Computed values

crystal & symmetry & system & method & surface ionization energy [eV] \\
\hline
(001)-oriented monoclinic C$_{2}$H$_{4}$O$_{6}$P$_{2}$Sn$_{2}$ surface & P2$_{1}$/c, #14 & outermost layer Sn, subsurface O, HO, H, P, C, O and Sn, from the bulk band edges & hybrid DFT (HSE06) & 5.0 \\
(110)-oriented orthorhombic Ag$_{2}$SnTe$_{2}$S surface & Cmc2$_{1}$, #36 & outermost layer SnTeS, subsurface Ag, from the bulk band edges & hybrid DFT (HSE06) & 5.5 \\